Simulation summary

With r2SCAN shifted to the HSE06 gap, we obtain for Cu2 O7 Sr2 Y2 in Ima2, orthorhombic an onset of direct absorption at 1 per μm of 3.41 eV, a calculated onset above band gap of 0.53 eV, an onset of direct absorption at 10 per μm of 3.53 eV, a direct absorption at 589 nm of 0.00 per μm and an efficiency of an ideal solar cell 0.5 μm thick by direct absorption of 1.3 %.

With r2SCAN+U shifted to the HSE06 gap, we obtain for F4 Ni1 Zn1 in Cmmm, orthorhombic an onset of direct absorption at 1 per μm of 6.52 eV, a calculated onset above band gap of 0.76 eV, an onset of direct absorption at 10 per μm of 7.44 eV, a direct absorption at 589 nm of 0.00 per μm and an efficiency of an ideal solar cell 0.5 μm thick by direct absorption of 0.0 %.